Calculated properties

We ran PET-MAD-S 1.6 (machine-learned potential) on ordered Ta0.5Nb0.5ZrN2 in P-6m2, no. 187 and found that its cell volume V is 90.05 Å³ and its number of atoms in the cell is 8. We ran LDA on InAl2N3 in I-4m2 and found that its cell volume V (12 atoms) is 140.4 Å³. When Ti2SbS in R3m, no. 160 is calculated with PBEsol, the cell volume V (hexagonal axes, Z = 3) is 206.3 Å³. When Ca2MgPAs in Cmc21, no. 36 is calculated with HSE06, the cell volume V is 491.6 Å³ and the number of formula units Z is 4. We ran PBE on AgCuCl2 in P4/mmm, no. 123 and found that its cell volume V (4 atoms) is 78.91 Å³. We ran r2SCAN on Mo2FeAl3 in R-3m, no. 166 and found that its cell volume V (hexagonal axes) is 251.3 Å³ and its number of atoms in the cell is 18. We ran Stillinger-Weber (force field) on Cd5Hg3Te8 in Cm, no. 8 and found that its cell volume V is 1084 Å³, its number of formula units Z is 2 and its volume per atom is 33.88 Å³. When ZnAuF6 in R-3 is calculated with r2SCAN, the cell volume V (hexagonal axes) is 310.1 Å³, the number of formula units Z is 3 and the volume per atom is 12.92 Å³. We ran r2SCAN on ordered Hg0.5Zn0.5Se0.75S0.25 in C2, no. 5 and found that its cell volume V (16 atoms) is 399.5 Å³. When MnZr3N5 in Cm, no. 8 is calculated with r2SCAN, the cell volume V (18 atoms) is 222.7 Å³. We ran HSE06 on HfPdGa in P-62m and found that its cell volume V is 154.5 Å³ and its number of atoms in the cell is 9. When MgZn4Se5 in I-4 is calculated with LDA, the cell volume V is 451.8 Å³ and the number of formula units Z is 2. When Y2In in P63/mmc, no. 194 is calculated with r2SCAN, the cell volume V (Z = 2) is 170.4 Å³ and the volume per atom is 28.40 Å³. We ran PBEsol on K8SnPbI12 in P2/m, no. 10 and found that its cell volume V (Z = 1) is 888.7 Å³. We ran HSE06 on Al5SiTe4 in I4/m, no. 87 and found that its cell volume V (Z = 2) is 459.8 Å³ and its volume per atom is 22.99 Å³. When Nb3AlCN in P-3m1 is calculated with PET-OMAD-S (machine-learned potential), the cell volume V (12 atoms) is 156.5 Å³.